Q: What does r2SCAN+rVV10 with HSE06 band edges give for the rhombohedral NaTmS2(10-14)/trigonal BaMg2Sb2(0001) interface (remark: 4f levels left out)?
A: The valence band offset Ev(film) − Ev(substrate) is -2.20 eV and the conduction band offset Ec(film) − Ec(substrate) is -0.20 eV.

Task: estimate the r2SCAN+rVV10 with HSE06 band edges result for C2/m In2Ge2O7(111) on P42/mmc PtS(110).
Answer: valence band offset Ev(film) − Ev(substrate) -2.65 eV and conduction band offset Ec(film) − Ec(substrate) -0.33 eV

Task: estimate the r2SCAN+rVV10 with HSE06 band edges result for the antifluorite Li2O(111)/rhombohedral CuRhO2(10-11) interface.
Answer: valence band offset Ev(film) − Ev(substrate) -0.740 eV and conduction band offset Ec(film) − Ec(substrate) 3.64 eV

Q: What does r2SCAN+rVV10 with HSE06 band edges give for the triclinic HfZrO4(101) [baddeleyite (-101)]/chalcopyrite CaGeN2(100) interface?
A: The valence band offset Ev(film) − Ev(substrate) is -2.24 eV and the conduction band offset Ec(film) − Ec(substrate) is -0.88 eV.

Task: estimate the r2SCAN+rVV10 with HSE06 band edges result for Pbca HfO2(010) on P-3m1 La2O3(01-11).
Answer: valence band offset Ev(film) − Ev(substrate) -0.89 eV and conduction band offset Ec(film) − Ec(substrate) -0.16 eV

Q: What does r2SCAN+rVV10 with HSE06 band edges give for the monoclinic Y2SiO5(11-1)/tetragonal SrS2(100) interface?
A: The valence band offset Ev(film) − Ev(substrate) is -3.06 eV and the conduction band offset Ec(film) − Ec(substrate) is 1.13 eV.

Task: estimate the r2SCAN+rVV10 with HSE06 band edges result for the rhombohedral CaGa2As2(20-25)/cubic Ge(111) interface.
Answer: valence band offset Ev(film) − Ev(substrate) 0.536 eV and conduction band offset Ec(film) − Ec(substrate) 0.268 eV

Task: estimate the r2SCAN+rVV10 with HSE06 band edges result for the cubic Lu2Ti2O7(100)/tetragonal Ba3SiO5(001) interface.
Answer: valence band offset Ev(film) − Ev(substrate) -1.10 eV and conduction band offset Ec(film) − Ec(substrate) -1.77 eV

Q: What does r2SCAN+rVV10 with HSE06 band edges give for the cubic BaF2(110)/tetragonal AgAlSe2(101) interface, coincidence cell 2?
A: The valence band offset Ev(film) − Ev(substrate) is -3.72 eV and the conduction band offset Ec(film) − Ec(substrate) is 2.80 eV.

Task: estimate the r2SCAN+rVV10 with HSE06 band edges result for the monoclinic Al2O3(100)/PbFCl-type BaHCl(001) interface.
Answer: valence band offset Ev(film) − Ev(substrate) -1.73 eV and conduction band offset Ec(film) − Ec(substrate) 0.47 eV

Task: estimate the r2SCAN+rVV10 with HSE06 band edges result for the wurtz-stannite Cu2HgSiSe4(010)/hexagonal BaAgP(0001) interface.
Answer: valence band offset Ev(film) − Ev(substrate) -0.88 eV and conduction band offset Ec(film) − Ec(substrate) -0.57 eV

Q: What does r2SCAN+rVV10 with HSE06 band edges give for the tetragonal CdSnP2(110)/tetragonal ZnSnAs2(110) interface (remark: not checked against measurements)?
A: The valence band offset Ev(film) − Ev(substrate) is -0.43 eV and the conduction band offset Ec(film) − Ec(substrate) is 0.12 eV.

Q: What does r2SCAN+rVV10 with HSE06 band edges give for the pyrochlore Ca2Ta2O7(110)/cubic LuNiSb(110) interface?
A: The valence band offset Ev(film) − Ev(substrate) is -2.63 eV and the conduction band offset Ec(film) − Ec(substrate) is 0.74 eV.

Q: What does r2SCAN+rVV10 with HSE06 band edges give for the orthorhombic perovskite NaMgF3(001)/cubic BP(110) interface?
A: The valence band offset Ev(film) − Ev(substrate) is -6.31 eV and the conduction band offset Ec(film) − Ec(substrate) is 1.35 eV.

Q: What does r2SCAN+rVV10 with HSE06 band edges give for the wurtz-stannite Cu2ZnSiS4(110)/trigonal Er2O2Se(01-11) interface (remark: 4f levels left out)?
A: The valence band offset Ev(film) − Ev(substrate) is 0.37 eV and the conduction band offset Ec(film) − Ec(substrate) is 0.10 eV.

Task: estimate the r2SCAN+rVV10 with HSE06 band edges result for the orthorhombic Ca3VN3(010)/orthorhombic RuP2(010) interface.
Answer: valence band offset Ev(film) − Ev(substrate) 0.54 eV and conduction band offset Ec(film) − Ec(substrate) 1.40 eV

Task: estimate the r2SCAN+rVV10 result for the tetragonal InGaP2(100) [zincblende (110)]/cubic GaP(110) interface (remark: not checked against measurements).
Answer: valence band offset Ev(film) − Ev(substrate) 0.21 eV and conduction band offset Ec(film) − Ec(substrate) -0.19 eV

Q: What does r2SCAN+rVV10 with HSE06 band edges give for the hexagonal MoS2(0001)/rhombohedral AgInO2(11-20) interface?
A: The valence band offset Ev(film) − Ev(substrate) is -0.04 eV and the conduction band offset Ec(film) − Ec(substrate) is -0.21 eV.

Q: What does r2SCAN+rVV10 with HSE06 band edges give for the tetragonal HgCdTe2(100) [zincblende (110)]/tetragonal SrTiN2(001) interface?
A: The valence band offset Ev(film) − Ev(substrate) is -0.47 eV and the conduction band offset Ec(film) − Ec(substrate) is -1.95 eV.

Task: estimate the r2SCAN+rVV10 with HSE06 band edges result for the cubic GaP(110)/tetragonal Ga2AsP(112) [zincblende (110)] interface, coincidence cell 2 (remark: not checked against measurements).
Answer: valence band offset Ev(film) − Ev(substrate) -0.37 eV and conduction band offset Ec(film) − Ec(substrate) 0.08 eV

Task: estimate the r2SCAN+rVV10 with HSE06 band edges result for the γ-AgI(110)/chalcopyrite CuInTe2(110) interface (remark: not checked against measurements).
Answer: valence band offset Ev(film) − Ev(substrate) -0.84 eV and conduction band offset Ec(film) − Ec(substrate) 0.61 eV

Task: estimate the r2SCAN+rVV10 with HSE06 band edges result for the cubic MgRh2O4(110)/tetragonal InGaAs2(100) [zincblende (110)] interface.
Answer: valence band offset Ev(film) − Ev(substrate) -1.15 eV and conduction band offset Ec(film) − Ec(substrate) 1.41 eV

Q: What does r2SCAN+rVV10 with HSE06 band edges give for the trigonal La2O2Se(01-11)/cubic SrTiO3(100) interface?
A: The valence band offset Ev(film) − Ev(substrate) is 1.38 eV and the conduction band offset Ec(film) − Ec(substrate) is 1.30 eV.

Q: What does r2SCAN+rVV10 with HSE06 band edges give for the orthorhombic PbO(100)/orthorhombic KAuO2(011) interface?
A: The valence band offset Ev(film) − Ev(substrate) is 0.76 eV and the conduction band offset Ec(film) − Ec(substrate) is 0.76 eV.

Task: estimate the r2SCAN+rVV10 with HSE06 band edges result for the perovskite GdScO3(001)/orthorhombic SrZrO3(001) interface (remark: 4f levels left out).
Answer: valence band offset Ev(film) − Ev(substrate) 0.50 eV and conduction band offset Ec(film) − Ec(substrate) 1.48 eV

Task: estimate the r2SCAN+rVV10 with HSE06 band edges result for the tetragonal LaOCl(001)/tetragonal AlGaAs2(001) [zincblende (100)] interface.
Answer: valence band offset Ev(film) − Ev(substrate) -3.04 eV and conduction band offset Ec(film) − Ec(substrate) 0.81 eV

Q: What does r2SCAN+rVV10 with HSE06 band edges give for the rock-salt MgO(100)/cubic KCl(100) interface?
A: The valence band offset Ev(film) − Ev(substrate) is 0.967 eV and the conduction band offset Ec(film) − Ec(substrate) is 1.07 eV.

Q: What does r2SCAN+rVV10 with HSE06 band edges give for the α-Ge3N4(10-10)/trigonal SrMg2As2(10-11) interface?
A: The valence band offset Ev(film) − Ev(substrate) is -1.47 eV and the conduction band offset Ec(film) − Ec(substrate) is 0.495 eV.

Q: What does r2SCAN+rVV10 with HSE06 band edges give for the cubic InP(110)/zinc-blende ZnTe(110) interface?
A: The valence band offset Ev(film) − Ev(substrate) is -0.378 eV and the conduction band offset Ec(film) − Ec(substrate) is -1.03 eV.

Task: estimate the HSE result for the cubic InAs(110)/chalcopyrite CuAlTe2(110) interface, coincidence cell 3 (remark: this method missed its lab check).
Answer: valence band offset Ev(film) − Ev(substrate) -0.01 eV and conduction band offset Ec(film) − Ec(substrate) -1.83 eV

Task: estimate the r2SCAN+rVV10 with HSE06 band edges result for C2/m As2Te3(001) on I41/a BaWO4(112).
Answer: valence band offset Ev(film) − Ev(substrate) 3.14 eV and conduction band offset Ec(film) − Ec(substrate) -2.41 eV

Q: What does r2SCAN+rVV10 with HSE06 band edges give for the orthorhombic LaYO3(100)/monoclinic Pb2O3(10-1) interface?
A: The valence band offset Ev(film) − Ev(substrate) is -0.45 eV and the conduction band offset Ec(film) − Ec(substrate) is 3.92 eV.